Simulation summary

With r2SCAN meta-GGA, we obtain for Ge2 Ni1 Se2 Te2 (0001) (space group #166) a surface energy of 0.04 J/m2.

With r2SCAN meta-GGA, we obtain for the (110) surface of L10 PdAu (space group P4/mmm) (6.0 Å film) a surface energy of 1.50 J/m2.

Calculations on Al1 Ir2 Y2 (013) (space group #71) with r2SCAN meta-GGA yield a surface energy of 1.49 J/m2.

With PET-OMat-S (machine-learned potential), we obtain for the (001) surface of CoPd (space group Fd-3m) (5.6 Å film) a surface energy of 1.72 J/m2.